First-principles data

Sr2Ti2Sb2OF2 (I4/mmm), +2.25% biaxial strain in the (001) plane, other dimensions held
functional: PET-OMat-S (machine-learned potential)
softest optical mode frequency at q = 0 (negative if unstable): 61.50 cm^-1

ZrSiO₄ (I4₁/amd)
functional: r2SCAN+D3(BJ)
softest optical mode frequency at q = 0 (negative if unstable): 133.0 cm^-1
mean high-frequency relative permittivity: 3.873
long-wavelength refractive index n∞ averaged over polarisation directions: 1.968
ne − no: 0.050
experiment: electronic permittivity = 3.84 (zircon, at optical frequencies, approximate), refractive index = 1.92 (zircon, at 589 nm, 293 K), size of the birefringence = 0.055 (zircon, single crystal, visible)

Ta2InC (R3m), on the lattice of Hf2InC
functional: DFT-r2SCAN
softest optical mode frequency at q = 0 (negative if unstable): 56.59 cm^-1

PtAu₂Zn₃ (P4/mmm), on the lattice of NiAu2Zn3
functional: DFT-PBEsol
softest optical mode frequency at q = 0 (negative if unstable): 64.70 cm^-1

Mg₃Zn₄S₅Se₂ (R3m)
functional: SevenNet-0+D3(BJ) (machine-learned potential)
softest optical mode frequency at q = 0 (negative if unstable): 29.84 cm^-1

Cd₃AsClI₂ (Pm)
functional: DFT-r2SCAN
softest optical mode frequency at q = 0 (negative if unstable): 22.76 cm^-1

PdSnSe₂ (R3̄m)
functional: DFT-PBEsol
softest optical mode frequency at q = 0 (negative if unstable): 89.27 cm^-1
phonon-limited basal-plane resistivity at room temperature: 25.61 uOhm cm
phonon contribution to the c-axis resistivity at room temperature: 24.44 uOhm cm
λe-ph: 0.892
electronic mean free path at room temperature: 4.030 nm

Mg₄CuTl (I422)
functional: DFT-HSE06
softest optical mode frequency at q = 0 (negative if unstable): 65.61 cm^-1